{"compound": "Sr3ONF", "space_group": "Imm2, orthorhombic", "method": "HSE06 hybrid DFT", "total spin moment [μB/formula unit]": 0.00}
{"compound": "rubidium copper indium fluoride RbCuInF6", "space_group": "P-31c, trigonal", "method": "HLE17", "remark": "another spin order may be lower", "magnetic moment [μB/formula unit]": 1.00}
{"compound": "CrMnBa2P4O14", "space_group": "P1, triclinic", "method": "r2SCAN meta-GGA", "remark": "another spin order may be lower", "total magnetic moment [μB/formula unit]": 9.00}
{"compound": "magnesium iron scandium oxide MgFeScO4", "space_group": "Imma, orthorhombic", "method": "r2SCAN+U", "total magnetic moment per formula unit [μB]": 0.00}
{"compound": "ErScNi", "space_group": "Pnma", "method": "r2SCAN meta-GGA", "remark": "4f moments left out", "total spin moment [μB per formula unit]": 0.00}
{"compound": "Pd5AlP", "space_group": "P4/mmm", "method": "r2SCAN meta-GGA", "net magnetic moment [μB/formula unit]": 0.00}
{"compound": "sodium tetrabromogallate", "space_group": "I4_1/a, tetragonal", "method": "r2SCAN+rVV10", "net magnetic moment [μB per formula unit]": 0.00}
{"compound": "tantalum chromium boride TaCrB4", "space_group": "P6/mmm, hexagonal", "method": "r2SCAN meta-GGA", "net magnetic moment [μB/formula unit]": 0.00}
{"compound": "gadolinium nickel aluminum germanide Gd2Ni8AlGe", "space_group": "Immm, orthorhombic", "method": "r2SCAN meta-GGA", "remark": "another spin order may be lower", "magnetic moment per formula unit [μB]": 14.17}
{"compound": "Ti2FeNi", "space_group": "Fm-3m", "method": "DFT (PBE)", "total spin moment per formula unit [μB]": 0.00}
{"compound": "manganese nitride Mn4N3", "space_group": "Cmmm, orthorhombic", "method": "r2SCAN meta-GGA", "net moment [μB/formula unit]": 0.31}
{"compound": "copper iron aluminum oxide Cu2FeAlO5", "space_group": "P-1, triclinic", "method": "r2SCAN+U", "magnetic moment [μB/formula unit]": 0.00}
{"compound": "lithium manganese cadmium phosphide Li2Mn4CdP4", "space_group": "P222, orthorhombic", "method": "r2SCAN meta-GGA", "total magnetic moment per formula unit [μB]": 0.00}
{"compound": "intermetallic RhPt6Ag3", "space_group": "P3m1, trigonal", "method": "vdW-DF-cx", "total magnetic moment [μB/formula unit]": 0.08}
{"compound": "Co2Ni2Ir", "space_group": "C2/m", "method": "r2SCAN meta-GGA", "total spin moment per formula unit [μB]": 6.21}
{"compound": "RuSr2BO6", "space_group": "Fm-3m, cubic", "method": "SCAN+rVV10", "remark": "not the ground state", "magnetic moment per formula unit [μB]": 3.00}
{"compound": "BeGaAsTe", "space_group": "P3m1", "method": "HSEsol", "total spin moment [μB per formula unit]": 0.00}
{"compound": "Li4Co2Si3", "space_group": "P-62m", "method": "r2SCAN+rVV10", "net magnetic moment [μB per formula unit]": 0.00}
{"compound": "CdI2-type iron(II) iodide", "method": "rev-vdW-DF2", "remark": "other calculations of this phase find no net moment", "total magnetic moment per formula unit [μB]": 4.00}
{"compound": "NiSr2O2Br2", "space_group": "I4/mmm, tetragonal", "method": "r2SCAN+U+rVV10", "total spin moment per formula unit [μB]": 0.00}
{"compound": "barium iron oxide Ba2FeO3", "space_group": "P2_1/c, monoclinic", "method": "r2SCAN+U", "net moment [μB/formula unit]": 0.00}
{"compound": "titanium tin hydride Ti5Sn2H8", "space_group": "I4/mmm, tetragonal", "method": "r2SCAN meta-GGA", "magnetic moment [μB per formula unit]": 0.00}
{"compound": "Ti3V2CrN6", "space_group": "C2/m", "method": "DFT (PBEsol)", "remark": "another spin order may be lower", "magnetic moment [μB/formula unit]": 1.68}
{"compound": "intermetallic Ni3In", "space_group": "Pm-3m, cubic", "method": "r2SCAN meta-GGA", "net moment [μB/formula unit]": 0.9}